{"formula": "SrAsF5", "sg": "Pbcm", "xc": "DFT-r2SCAN", "remark": "without LO-TO splitting", "highest-frequency Γ mode without LO–TO splitting [cm⁻¹]": 603}
{"formula": "SbSe", "sg": "P-3m1", "xc": "PET-OMat-S+D3(BJ) (machine-learned potential)", "remark": "without LO-TO splitting", "highest-frequency Γ mode without LO–TO splitting [cm⁻¹]": 198}
{"formula": "monazite-type bismuth arsenate", "xc": "DFT-r2SCAN", "remark": "without LO-TO splitting", "highest-frequency Γ mode without LO–TO splitting [cm⁻¹]": 846}
{"formula": "Mg2HfTiO6", "sg": "R3", "case": "+1.5% [0001] uniaxial strain, lateral dimensions fixed", "xc": "DFT-PBEsol", "remark": "without LO-TO splitting", "highest-frequency Γ mode without LO–TO splitting [cm⁻¹]": 751}
{"formula": "LaRuOsSi2", "sg": "I-4m2", "xc": "PET-OMat-S (machine-learned potential)", "remark": "without LO-TO splitting", "highest-frequency Γ mode without LO–TO splitting [cm⁻¹]": 386}
{"formula": "HgZn2CdSSe3", "sg": "Cm", "case": "(001) in-plane biaxial strain of +0.75%", "xc": "DFT-PBEsol", "remark": "without LO-TO splitting", "highest-frequency Γ mode without LO–TO splitting [cm⁻¹]": 267}
{"formula": "NaLa2C3O9F", "sg": "P-6m2", "xc": "r2SCAN+D3(BJ)", "remark": "without LO-TO splitting", "highest-frequency Γ mode without LO–TO splitting [cm⁻¹]": 1493}
{"formula": "Fr2CuAgTiSe4", "sg": "C222", "xc": "DFT-PBEsol", "remark": "without LO-TO splitting", "highest-frequency Γ mode without LO–TO splitting [cm⁻¹]": 334}
{"formula": "BaGeSe2", "sg": "Pmc21", "xc": "r2SCAN+rVV10", "remark": "without LO-TO splitting", "highest-frequency Γ mode without LO–TO splitting [cm⁻¹]": 269}
{"formula": "In4GaP3As2", "sg": "R3m", "case": "+3% [11-20] uniaxial strain, lateral dimensions fixed", "xc": "DFT-r2SCAN", "remark": "without LO-TO splitting", "highest-frequency Γ mode without LO–TO splitting [cm⁻¹]": 326}
{"formula": "C54 TiGe2", "sg": "Fddd", "case": "-1.5% uniaxial strain along [001]", "xc": "DFT-PBEsol", "remark": "without LO-TO splitting", "highest-frequency Γ mode without LO–TO splitting [cm⁻¹]": 336}
{"formula": "MgSn(SO4)2", "sg": "C2/m", "xc": "DFT-r2SCAN", "remark": "has imaginary modes; without LO-TO splitting", "highest-frequency Γ mode without LO–TO splitting [cm⁻¹]": 1257}
{"formula": "ordered Sc0.5Al0.5N", "sg": "P4/nmm", "case": "P = 1.5 GPa", "xc": "DFT-PBEsol", "remark": "without LO-TO splitting", "highest-frequency Γ mode without LO–TO splitting [cm⁻¹]": 779}
{"formula": "Zr2InC", "sg": "R3m", "xc": "PET-MAD-S 1.6 (machine-learned potential)", "remark": "without LO-TO splitting", "highest-frequency Γ mode without LO–TO splitting [cm⁻¹]": 533}
{"formula": "In4Al3N2Sb5", "sg": "R3m", "xc": "DFT-PBEsol", "remark": "without LO-TO splitting", "highest-frequency Γ mode without LO–TO splitting [cm⁻¹]": 672}
{"formula": "SbCrF6", "sg": "R-3", "xc": "DFT-r2SCAN", "remark": "without LO-TO splitting", "highest-frequency Γ mode without LO–TO splitting [cm⁻¹]": 565}
{"formula": "Ag2ZnSiS2Se2", "sg": "C2", "xc": "MACE-MPA-0 (machine-learned potential)", "remark": "without LO-TO splitting", "highest-frequency Γ mode without LO–TO splitting [cm⁻¹]": 449}
{"formula": "BaAuZn2Ga", "sg": "Imm2", "xc": "MACE-MPA-0 (machine-learned potential)", "remark": "without LO-TO splitting", "highest-frequency Γ mode without LO–TO splitting [cm⁻¹]": 147}
{"formula": "ZrCu2Cd", "sg": "Fm-3m", "case": "on the lattice of ZrCu2Ga", "xc": "DFT-HSE06", "remark": "without LO-TO splitting", "highest-frequency Γ mode without LO–TO splitting [cm⁻¹]": 232}
{"formula": "B2Al3InN6", "sg": "P1", "xc": "PET-OMAD-S (machine-learned potential)", "remark": "without LO-TO splitting", "highest-frequency Γ mode without LO–TO splitting [cm⁻¹]": 913}
{"formula": "Ti4SnC2P", "sg": "P-6m2", "xc": "DFT-PBEsol", "remark": "without LO-TO splitting", "highest-frequency Γ mode without LO–TO splitting [cm⁻¹]": 612}
{"formula": "calcium magnesium nitride", "sg": "P-3m1", "xc": "DFT-r2SCAN", "remark": "without LO-TO splitting", "highest-frequency Γ mode without LO–TO splitting [cm⁻¹]": 517}
{"formula": "1T-silicon ditelluride", "sg": "P-3m1", "case": "[11-20] axis strained uniaxially by -2%", "xc": "r2SCAN+D3(BJ)", "remark": "without LO-TO splitting", "highest-frequency Γ mode without LO–TO splitting [cm⁻¹]": 327}
{"formula": "Rb3HCl2", "sg": "P-3m1", "xc": "GAM", "remark": "without LO-TO splitting", "highest-frequency Γ mode without LO–TO splitting [cm⁻¹]": 580}